Calculations on lithium rhenium nitride (Li5ReN4) in Pmmn with DFT (r2SCAN) yield a volume of the unit cell (Z = 2) of 214.8 Å³ and a volume per atom of 10.74 Å³. Calculations on rubidium barium bismuth oxide (RbBa2Bi2O7) in I4/mmm with DFT (r2SCAN) yield a volume of the unit cell (Z = 2) of 410.2 Å³. With DFT (r2SCAN), we obtain for C4Nb5Mo3 in Cm a volume of the unit cell of 323.1 Å³, a number of atoms in the cell of 24 and a volume per atom of 13.46 Å³. Calculations on lanthanum yttrium aluminum oxide (LaYAl2O6) in R32 with SevenNet-0 (machine-learned potential) yield a volume of the unit cell (hexagonal axes) of 324.1 Å³, a number of atoms in the cell of 30 and a volume per atom of 10.80 Å³. Calculations on ordered Sc0.5In0.25Al0.25N in C2/m with DFT (r2SCAN) yield a volume of the unit cell of 175.9 Å³ and a number of atoms in the cell of 16. With MACE-MPA-0 (machine-learned potential), we obtain for iron monoboride (FeB) in I4_1/amd a volume of the unit cell (Z = 8) of 124.6 Å³ and a volume per atom of 7.785 Å³. Calculations on Cu2HgTiSe2Te2 in C2 with DFT-PBEsol yield a volume of the unit cell (Z = 2) of 405.3 Å³ and a volume per atom of 25.33 Å³. With DFT (r2SCAN), we obtain for bismuth titanium oxide (BiTi8O7) in Cmmm a volume of the unit cell of 397.1 Å³ and a number of formula units Z of 2. Calculations on Ca3SiGe5 in R3 with DFT-PBE yield a volume of the unit cell (hexagonal axes) of 632.1 Å³, a number of atoms in the cell of 27 and a volume per atom of 23.41 Å³. With DFT-PBEsol, we obtain for intermetallic AuCu7 in Fm-3m a volume of the unit cell of 388.7 Å³ and a number of atoms in the cell of 32. Calculations on ZrSeS in P3m1 with DFT (r2SCAN) yield a volume of the unit cell (Z = 1) of 76.32 Å³. Calculations on zirconium molybdenum tungsten nitride (Zr2MoW3N6) in Cm with DFT-PBEsol yield a volume of the unit cell of 253.9 Å³ and a number of formula units Z of 2. With DFT (LDA), we obtain for cesium platinum hydride (Cs2PtH2) in I4/mmm a volume of the unit cell of 232.8 Å³ and a number of atoms in the cell of 10. With DFT (r2SCAN), we obtain for Ti3MoAl2 in P-3m1 a volume of the unit cell (6 atoms) of 95.62 Å³ and a volume per atom of 15.94 Å³. Calculations on gamma-yttrium disilicate in P2_1/c with DFT (r2SCAN) yield a volume of the unit cell of 283.8 Å³, a number of formula units Z of 2 and a volume per atom of 12.90 Å³. Calculations on CuZr in Pm-3m with DFT-PBEsol yield a volume of the unit cell (2 atoms) of 33.60 Å³. Calculations on cubic double perovskite Sr2GaSbO6 with DFT-PBEsol yield a volume of the unit cell of 489.9 Å³ and a number of formula units Z of 4. With PET-MAD-S 1.6 (machine-learned potential), we obtain for NbAs in I41md a volume of the unit cell of 140.5 Å³ and a number of atoms in the cell of 8. With r²SCAN+U, we obtain for rubidium nickel oxide (Rb2NiO3) in P-1 a volume of the unit cell (Z = 2) of 228.7 Å³. With MACE-MPA-0 (machine-learned potential), we obtain for intermetallic W3Mo in Fm-3m a volume of the unit cell of 255.1 Å³ and a number of formula units Z of 4. Calculations on cadmium chloride (CdCl2) in R-3m with DFT (LDA) yield a volume of the unit cell (hexagonal axes) of 205.3 Å³ and a number of formula units Z of 3. Calculations on titanium rhodium arsenide (TiRhAs) in F-43m with DFT (r2SCAN) yield a volume of the unit cell of 201.2 Å³ and a number of formula units Z of 4. Calculations on ordered Ga0.5Al0.5As in P3m1 with DFT (r2SCAN) yield a volume of the unit cell (12 atoms) of 273.8 Å³. With MACE-MPA-0 (machine-learned potential), we obtain for C8N4H24BrCl in P2_1 a volume of the unit cell (Z = 2) of 778.3 Å³. Calculations on Be2IBr3 in Cm with r²SCAN+D3(BJ) yield a volume of the unit cell of 347.6 Å³ and a number of formula units Z of 2. Calculations on magnesium zirconium oxide (Mg2Zr5O12) in P-1 with DFT (r2SCAN) yield a volume of the unit cell (38 atoms) of 444.6 Å³ and a volume per atom of 11.70 Å³. Calculations on intermetallic Cr3Pt5 in P4/mmm with PET-OMat-S (machine-learned potential) (remark: doubtful: it relaxed to a cell whose proportions differ from the given one's by over 8%) yield a volume of the unit cell (Z = 1) of 112.4 Å³. Calculations on antifluorite lithium sulfide in Fm-3m with DFT-PBE yield a volume of the unit cell (12 atoms) of 186.2 Å³. With r²SCAN+U, we obtain for V4(BO4)(PO4) in F-43m a volume of the unit cell (56 atoms) of 518.6 Å³. Calculations on cesium sodium telluride (CsNaTe) in P4/nmm with hybrid DFT (HSE06) yield a volume of the unit cell of 244.3 Å³, a number of formula units Z of 2 and a volume per atom of 40.71 Å³. Calculations on intermetallic TiNbAl2 in P4/mmm with DFT-PBE yield a volume of the unit cell of 66.14 Å³, a number of atoms in the cell of 4 and a volume per atom of 16.53 Å³. Calculations on B2 cobalt aluminide with revPBE yield a volume of the unit cell (2 atoms) of 23.73 Å³.